[DFT-LDA] HfBiTe, sheet, two layers, turned 180°, Te over Bi: density of states within about 0.2 eV of the Fermi level = 0.458 states/eV per atom, binding energy of the two layers = 0.180 J/m²
[PET-OMat-S (machine-learned potential)] LaYMnRh2 (Pmmm), superlattice, 1/1 stacking: shear modulus (Hill average) = 20.94 GPa, Young's modulus (Hill average) = 57.85 GPa, Poisson's ratio (Hill average) = 0.382, longitudinal speed of sound in a polycrystal = 3.786 km/s, transverse speed of sound in a polycrystal = 1.656 km/s, elastic Debye temperature = 201.0 K
[DFT (r2SCAN)] Ca13Ir2 (P-1): bulk modulus = 19 GPa
[r2SCAN with HSE06 band edges] Zn4P6N12S (I-43m), N_i, atomic chemical potentials pinned by the products of host decomposition (remark: further charges may be stable): formation energy with Fermi level in mid gap = 4.51 eV
[DFT (r2SCAN)] ZrRhAl (Pnma): unscreened plasma energy of free electrons = 3.45 eV, least unscreened plasma energy over polarisations = 2.72 eV, lowest plasmon = 16.13 eV, sunlight absorbed by an opaque piece = 42 %, daylight through a 10 nm film = 22 %, width of hyperbolic range = 0.00 eV
[PET-OMAD-S+D3(BJ) (machine-learned potential)] Cu3VSSe3 (R3m): lowest optical phonon at the zone centre (negative if imaginary) = 70.37 cm⁻¹
[DFT (r2SCAN)] BaMg9Ag2 (I4_1/amd): unscreened plasma energy of free electrons = 3.24 eV, least unscreened plasma energy over polarisations = 2.42 eV, lowest plasmon = 9.52 eV, plasmonic quality −ε1/ε2 at 633 nm = 0.87, sunlight absorbed by an opaque piece = 25 %, daylight through a 10 nm film = 24 %
[DFT (r2SCAN)] YPd2Au5 (Pbam): formation energy = -0.46 eV/atom